With r²SCAN+rVV10, harmonic, at constant volume, we obtain for indium selenide (InSe₃) (space group P1) (remark: relaxed again to a b axis 6% shorter than its try's) a harmonic heat capacity at 298 K by r2SCAN of 95.6 J/(mol K).
With r²SCAN+U, we obtain for thallium plutonium bromide (Tl₂Pu₂Br₇) (space group Cmmm) an energy above hull (E_hull) of 27 meV atom⁻¹, a D(EF) of 0.77 per eV per atom, a bare Sommerfeld coefficient of 19.9 mJ/(mol K²), a ρ of 6.13 g/cc and an electronic density of states N(EF) with SO coupling of 0.86 per eV per atom.
With r²SCAN, we obtain for La₅Cu₃ intermetallic (space group P4/mmm) an energy above hull (E_hull) of 40 meV atom⁻¹, a cohesive energy of 4.00 eV atom⁻¹, a D(EF) of 0.94 per eV per atom, a bare Sommerfeld coefficient of 17.76 mJ/(mol K²) and a ρ of 6.62 g/cc.
Calculations on YPdAu₂ intermetallic (space group Fmmm) with r²SCAN yield an energy above hull (E_hull) of 27 meV atom⁻¹, a cohesive energy of 4.56 eV atom⁻¹, a D(EF) of 0.33 per eV per atom, a bare Sommerfeld coefficient of 3.08 mJ/(mol K²), a ρ of 13.02 g/cc and a formation energy E_f calculated with spin–orbit coupling (SOC) of -0.800 eV atom⁻¹.